When Cs2KYCl6 (space group Fm-3m) is calculated with PET-OMat-S (machine-learned potential), the unit cell volume is 1454 Å³ and the number of formula units Z is 4.

We ran r2SCAN+D3(BJ) on A7 P (space group R-3m) and found that its cell volume V (hexagonal axes) is 92.67 Å³ and its number of atoms in the cell is 6.

We ran r2SCAN+SOC on IrCu2Al3 (space group P-3m1) and found that its volume of the conventional unit cell is 78.84 Å³ and its number of atoms in the cell is 6.

We ran rev-vdW-DF2 on WMoO6 (space group P21/m) and found that its volume of the unit cell (16 atoms) is 203.9 Å³.